AuCuS4 (P2/c) by r2SCAN+SOC (remark: The undoped crystal's own electrons and holes change the coefficient by 10 μV/K or more up to 10¹⁸ per cm³ at 300 K, up to 10¹⁹ at 600 K and up to 10²⁰ at 900 K, and the second set's often at heavier doping and lower temperature too. Those values, of which some even have their sign reversed, hang on the gap, and on giving electrons and holes the same relaxation time. r2SCAN usually makes a gap too narrow. HSE06 gives these bands a gap of 0.71 eV) → undoped Seebeck coefficient with scattering by density of states (300 K) -152 μV/K, undoped Seebeck coefficient with scattering by density of states (600 K) -11 μV/K, undoped Seebeck coefficient with scattering by density of states (900 K) 22 μV/K
RhF3 (R-3c) by r2SCAN+SOC (remark: The undoped crystal's own electrons and holes change the coefficient by 10 μV/K or more up to 10¹⁸ per cm³ at 900 K, and the second set's often at heavier doping and lower temperature too. Those values hang on the gap, and on giving electrons and holes the same relaxation time. r2SCAN usually makes a gap too narrow. HSE06 gives these bands a gap of 3.12 eV) → undoped Seebeck coefficient with scattering by density of states (900 K) -214 μV/K
ThRu4P12 (Im-3) by HSE06+SOC → undoped Seebeck coefficient with scattering by density of states (300 K) 585 μV/K, undoped Seebeck coefficient with scattering by density of states (600 K) 279 μV/K, undoped Seebeck coefficient with scattering by density of states (900 K) 187 μV/K
vacancy-ordered double perovskite PtRb2I6 by r2SCAN+SOC (remark: The undoped crystal's own electrons and holes change the coefficient by 10 μV/K or more up to 10¹⁹ per cm³ at 600 K and up to 10²⁰ at 900 K, and the second set's often at heavier doping and lower temperature too. Those values, of which some even have their sign reversed, hang on the gap, and on giving electrons and holes the same relaxation time. r2SCAN usually makes a gap too narrow. HSE06 gives these bands a gap of 0.91 eV) → undoped Seebeck coefficient with scattering by density of states (300 K) -612 μV/K, undoped Seebeck coefficient with scattering by density of states (600 K) -357 μV/K, undoped Seebeck coefficient with scattering by density of states (900 K) -262 μV/K
RhSb3 (Im-3) by r2SCAN+SOC (remark: The undoped crystal's own electrons and holes change the coefficient by 10 μV/K or more up to 10¹⁸ per cm³ at 300 K, up to 10¹⁹ at 600 K and up to 10¹⁹ at 900 K, and the second set's often at heavier doping and lower temperature too. Those values hang on the gap, and on giving electrons and holes the same relaxation time. HSE06 gives these bands a gap of 0.09 eV) → undoped Seebeck coefficient with scattering by density of states (300 K) 69 μV/K, undoped Seebeck coefficient with scattering by density of states (600 K) 39 μV/K, undoped Seebeck coefficient with scattering by density of states (900 K) 31 μV/K
HgAg2GeTe3S (Cm) by r2SCAN+SOC (remark: The undoped crystal's own electrons and holes change the coefficient by 10 μV/K or more up to 10¹⁹ per cm³ at 600 K and up to 10²⁰ at 900 K, and the second set's often at heavier doping and lower temperature too. Those values, of which some even have their sign reversed, hang on the gap, and on giving electrons and holes the same relaxation time. r2SCAN usually makes a gap too narrow. HSE06 gives these bands a gap of 0.62 eV) → undoped Seebeck coefficient with scattering by density of states (300 K) -313 μV/K, undoped Seebeck coefficient with scattering by density of states (600 K) -203 μV/K, undoped Seebeck coefficient with scattering by density of states (900 K) -162 μV/K
Si2BP (I-42d) by r2SCAN+SOC (remark: The undoped crystal's own electrons and holes change the coefficient by 10 μV/K or more up to 10¹⁸ per cm³ at 600 K and up to 10¹⁹ at 900 K, and the second set's often at heavier doping and lower temperature too. Those values hang on the gap, and on giving electrons and holes the same relaxation time. r2SCAN usually makes a gap too narrow. HSE06 gives these bands a gap of 0.93 eV) → undoped Seebeck coefficient with scattering by density of states (300 K) -267 μV/K, undoped Seebeck coefficient with scattering by density of states (600 K) -154 μV/K, undoped Seebeck coefficient with scattering by density of states (900 K) -113 μV/K
Re2SbO6 (C2/c) by HSE06+SOC → undoped Seebeck coefficient with scattering by density of states (300 K) 6 μV/K, undoped Seebeck coefficient with scattering by density of states (600 K) 16 μV/K, undoped Seebeck coefficient with scattering by density of states (900 K) 32 μV/K
AlZr3C2 MAX phase (P6_3/mmc) by r2SCAN+SOC (remark: The undoped crystal's own electrons and holes change the coefficient by 10 μV/K or more up to 10²¹ per cm³ at 300 K, up to 10²¹ at 600 K and up to 10²¹ at 900 K, and the second set's often at heavier doping and lower temperature too. Those values hang on the overlap, and on giving electrons and holes the same relaxation time. r2SCAN can close a real gap. HSE06 gives these bands no gap) → undoped Seebeck coefficient with scattering by density of states (300 K) 9 μV/K, undoped Seebeck coefficient with scattering by density of states (600 K) 8 μV/K, undoped Seebeck coefficient with scattering by density of states (900 K) 5 μV/K
ZnSe (R3m) by r2SCAN+SOC → undoped Seebeck coefficient with scattering by density of states (900 K) -994 μV/K
B1 PbTe by HSE06+SOC → undoped Seebeck coefficient with scattering by density of states (300 K) -133 μV/K, undoped Seebeck coefficient with scattering by density of states (600 K) -135 μV/K, undoped Seebeck coefficient with scattering by density of states (900 K) -114 μV/K
half-Heusler PbAuDy by r2SCAN+SOC (remark: The undoped crystal's own electrons and holes change the coefficient by 10 μV/K or more up to 10²⁰ per cm³ at 300 K, up to 10²⁰ at 600 K and up to 10²⁰ at 900 K, and the second set's often at heavier doping and lower temperature too. Those values, of which some even have their sign reversed, hang on the overlap, and on giving electrons and holes the same relaxation time. r2SCAN can close a real gap. In the DFT code and without spin-orbit coupling, HSE06 gives these bands no gap) → undoped Seebeck coefficient with scattering by density of states (300 K) 36 μV/K, undoped Seebeck coefficient with scattering by density of states (600 K) 26 μV/K, undoped Seebeck coefficient with scattering by density of states (900 K) 17 μV/K
stannite-type ZnCu2GeSe4 by r2SCAN+SOC (remark: The undoped crystal's own electrons and holes change the coefficient by 10 μV/K or more up to 10¹⁹ per cm³ at 300 K, up to 10²⁰ at 600 K and up to 10²⁰ at 900 K, and the second set's often at heavier doping and lower temperature too. Those values, of which some even have their sign reversed, hang on the gap, and on giving electrons and holes the same relaxation time. r2SCAN usually makes a gap too narrow. HSE06 gives these bands a gap of 0.73 eV) → undoped Seebeck coefficient with scattering by density of states (300 K) -87 μV/K, undoped Seebeck coefficient with scattering by density of states (600 K) -46 μV/K, undoped Seebeck coefficient with scattering by density of states (900 K) -31 μV/K
ZrSiS (P4/nmm) by r2SCAN+SOC (remark: The undoped crystal's own electrons and holes change the coefficient by 10 μV/K or more up to 10²⁰ per cm³ at 300 K, up to 10²¹ at 600 K and up to 10²¹ at 900 K, and the second set's often at heavier doping and lower temperature too. Those values hang on the overlap, and on giving electrons and holes the same relaxation time. r2SCAN can close a real gap) → undoped Seebeck coefficient with scattering by density of states (600 K) 22 μV/K, undoped Seebeck coefficient with scattering by density of states (900 K) 34 μV/K
SnAuSm (P6_3mc) by HSE06 → undoped Seebeck coefficient with scattering by density of states (300 K) 110 μV/K, undoped Seebeck coefficient with scattering by density of states (600 K) 97 μV/K, undoped Seebeck coefficient with scattering by density of states (900 K) 71 μV/K
PbCa3H2 (Cmcm) by r2SCAN+SOC (remark: The undoped crystal's own electrons and holes change the coefficient by 10 μV/K or more up to 10¹⁸ per cm³ at 300 K, up to 10¹⁹ at 600 K and up to 10²⁰ at 900 K, and the second set's often at heavier doping and lower temperature too. Those values, of which some even have their sign reversed, hang on the gap, and on giving electrons and holes the same relaxation time. r2SCAN usually makes a gap too narrow. HSE06 gives these bands a gap of 0.26 eV) → undoped Seebeck coefficient with scattering by density of states (300 K) -152 μV/K, undoped Seebeck coefficient with scattering by density of states (600 K) -137 μV/K, undoped Seebeck coefficient with scattering by density of states (900 K) -136 μV/K
Cd4MgTe5 (I-4m2) by r2SCAN+SOC → undoped Seebeck coefficient with scattering by density of states (900 K) -703 μV/K
NbAgO3 (Cmcm) by r2SCAN+SOC (remark: The undoped crystal's own electrons and holes change the coefficient by 10 μV/K or more up to 10¹⁸ per cm³ at 900 K, and the second set's often at heavier doping and lower temperature too. Those values hang on the gap, and on giving electrons and holes the same relaxation time. r2SCAN usually makes a gap too narrow. HSE06 gives these bands a gap of 2.36 eV) → undoped Seebeck coefficient with scattering by density of states (900 K) -768 μV/K
K2PtBr4 (P4/mmm) by r2SCAN+SOC (remark: The undoped crystal's own electrons and holes change the coefficient by 10 μV/K or more up to 10¹⁸ per cm³ at 900 K, and the second set's often at heavier doping and lower temperature too. Those values hang on the gap, and on giving electrons and holes the same relaxation time. r2SCAN usually makes a gap too narrow. HSE06 gives these bands a gap of 2.53 eV) → undoped Seebeck coefficient with scattering by density of states (900 K) -836 μV/K
As2Se3 (P-3m1) by HSE06+SOC → undoped Seebeck coefficient with scattering by density of states (600 K) -657 μV/K, undoped Seebeck coefficient with scattering by density of states (900 K) -429 μV/K
HfS2 (R-3m) by r2SCAN+SOC (remark: The undoped crystal's own electrons and holes change the coefficient by 10 μV/K or more up to 10¹⁸ per cm³ at 900 K, and the second set's often at heavier doping and lower temperature too. Those values hang on the gap, and on giving electrons and holes the same relaxation time. r2SCAN usually makes a gap too narrow. HSE06 gives these bands a gap of 1.75 eV) → undoped Seebeck coefficient with scattering by density of states (600 K) -602 μV/K, undoped Seebeck coefficient with scattering by density of states (900 K) -368 μV/K
In2Cu2Se3S (C2) by r2SCAN+SOC (remark: The undoped crystal's own electrons and holes change the coefficient by 10 μV/K or more up to 10¹⁸ per cm³ at 300 K, up to 10¹⁹ at 600 K and up to 10²⁰ at 900 K, and the second set's often at heavier doping and lower temperature too. Those values, of which some even have their sign reversed, hang on the gap, and on giving electrons and holes the same relaxation time. r2SCAN usually makes a gap too narrow. HSE06 gives these bands a gap of 0.85 eV) → undoped Seebeck coefficient with scattering by density of states (300 K) -170 μV/K, undoped Seebeck coefficient with scattering by density of states (600 K) -80 μV/K, undoped Seebeck coefficient with scattering by density of states (900 K) -56 μV/K
kesterite ZnAg2SiSe4 by r2SCAN+SOC → undoped Seebeck coefficient with scattering by density of states (900 K) -698 μV/K
Cu2HgSnTe3S (Cm) by r2SCAN+SOC (remark: The undoped crystal's own electrons and holes change the coefficient by 10 μV/K or more up to 10²⁰ per cm³ at 300 K, up to 10²⁰ at 600 K and up to 10²⁰ at 900 K, and the second set's often at heavier doping and lower temperature too. Those values, of which some even have their sign reversed, hang on the overlap, and on giving electrons and holes the same relaxation time. r2SCAN can close a real gap. HSE06 gives these bands a gap of 0.25 eV) → undoped Seebeck coefficient with scattering by density of states (300 K) -75 μV/K, undoped Seebeck coefficient with scattering by density of states (600 K) -71 μV/K, undoped Seebeck coefficient with scattering by density of states (900 K) -63 μV/K
RuSbP (Pmn2_1) by r2SCAN+SOC (remark: The undoped crystal's own electrons and holes change the coefficient by 10 μV/K or more up to 10¹⁸ per cm³ at 300 K, up to 10²⁰ at 600 K and up to 10²⁰ at 900 K, and the second set's often at heavier doping and lower temperature too. Those values hang on the gap, and on giving electrons and holes the same relaxation time. r2SCAN usually makes a gap too narrow. HSE06 gives these bands a gap of 0.61 eV) → undoped Seebeck coefficient with scattering by density of states (300 K) -90 μV/K, undoped Seebeck coefficient with scattering by density of states (600 K) -30 μV/K, undoped Seebeck coefficient with scattering by density of states (900 K) -30 μV/K
LuAgSi (P-62m) by HSE06+SOC → undoped Seebeck coefficient with scattering by density of states (300 K) -22 μV/K, undoped Seebeck coefficient with scattering by density of states (600 K) -27 μV/K, undoped Seebeck coefficient with scattering by density of states (900 K) -22 μV/K
ScLiS2 (R-3m) by r2SCAN+SOC → undoped Seebeck coefficient with scattering by density of states (900 K) -404 μV/K
Cr2MoSi6 (C222) by r2SCAN+SOC (remark: The undoped crystal's own electrons and holes change the coefficient by 10 μV/K or more up to 10¹⁹ per cm³ at 600 K and up to 10²⁰ at 900 K, and the second set's often at heavier doping and lower temperature too. Those values hang on the gap, and on giving electrons and holes the same relaxation time. HSE06 gives these bands a gap of 1.10 eV) → undoped Seebeck coefficient with scattering by density of states (300 K) 50 μV/K, undoped Seebeck coefficient with scattering by density of states (600 K) 69 μV/K, undoped Seebeck coefficient with scattering by density of states (900 K) 83 μV/K
Cu2InAlSe3S (P1) by r2SCAN+SOC (remark: The undoped crystal's own electrons and holes change the coefficient by 10 μV/K or more up to 10¹⁹ per cm³ at 900 K, and the second set's often at heavier doping and lower temperature too. Those values hang on the gap, and on giving electrons and holes the same relaxation time. r2SCAN usually makes a gap too narrow. HSE06 gives these bands a gap of 1.55 eV) → undoped Seebeck coefficient with scattering by density of states (600 K) -632 μV/K, undoped Seebeck coefficient with scattering by density of states (900 K) -399 μV/K
zinc blende CdS (F-43m) by r2SCAN+SOC → undoped Seebeck coefficient with scattering by density of states (900 K) -829 μV/K
2-MnP4 (P-1) by r2SCAN+SOC (remark: The undoped crystal's own electrons and holes change the coefficient by 10 μV/K or more up to 10¹⁸ per cm³ at 600 K and up to 10²⁰ at 900 K, and the second set's often at heavier doping and lower temperature too. Those values, of which some even have their sign reversed, hang on the gap, and on giving electrons and holes the same relaxation time. r2SCAN usually makes a gap too narrow. HSE06 gives these bands a gap of 1.52 eV) → undoped Seebeck coefficient with scattering by density of states (300 K) -203 μV/K, undoped Seebeck coefficient with scattering by density of states (600 K) -88 μV/K, undoped Seebeck coefficient with scattering by density of states (900 K) -27 μV/K
In2Ca4N (I4_1/amd) by HSE06+SOC → undoped Seebeck coefficient with scattering by density of states (300 K) -12 μV/K, undoped Seebeck coefficient with scattering by density of states (600 K) -13 μV/K, undoped Seebeck coefficient with scattering by density of states (900 K) -13 μV/K